r²SCAN predicts that ScNbO4 (C2/m) has a percent a-axis strain at 1% volumetric strain of 0.36, a relative change in lattice constant b (%) for a volume expansion of 1% of 0.27 and a percent expansion of the c axis for 1% volume expansion of 0.39.
r²SCAN predicts that Al(SO4)(OH) (C2/c) has a percent a-axis strain at 1% volumetric strain of 0.11, a relative change in lattice constant b (%) for a volume expansion of 1% of 0.61 and a percent expansion of the c axis for 1% volume expansion of 0.18.
r²SCAN gives NbVP (Pnma) a percent a-axis strain at 1% volumetric strain of 0.30, a relative change in lattice constant b (%) for a volume expansion of 1% of 0.36 and a percent expansion of the c axis for 1% volume expansion of 0.33.
r²SCAN predicts that BeCdGe2As4 (I-4) has a percent a-axis strain at 1% volumetric strain of 0.34 and a percent expansion of the c axis for 1% volume expansion of 0.32.
r²SCAN gives La5O2NS4 (C2/m) a percent a-axis strain at 1% volumetric strain of 0.31, a relative change in lattice constant b (%) for a volume expansion of 1% of 0.22 and a percent expansion of the c axis for 1% volume expansion of 0.44.
r²SCAN predicts that HoAsS (Pnma) (remark: In frozen waves, with the same functional and other k-points, the mode nearest to the one at 109 cm⁻¹ lies at 97, so that frequency is doubtful; In frozen waves, with the same functional and other k-points, the mode nearest to the one at 113 cm⁻¹ lies at 97, so that frequency is doubtful) has a percent a-axis strain at 1% volumetric strain of 0.37, a relative change in lattice constant b (%) for a volume expansion of 1% of 0.29 and a percent expansion of the c axis for 1% volume expansion of 0.33.
r²SCAN predicts that BaCu2SnS4 (P3121) has a percent a-axis strain at 1% volumetric strain of 0.34 and a percent expansion of the c axis for 1% volume expansion of 0.31.
r²SCAN predicts that yavapaiite-type BaGe(PO4)2 (C2/m) has a percent a-axis strain at 1% volumetric strain of 0.52, a relative change in lattice constant b (%) for a volume expansion of 1% of 0.06 and a percent expansion of the c axis for 1% volume expansion of 0.39.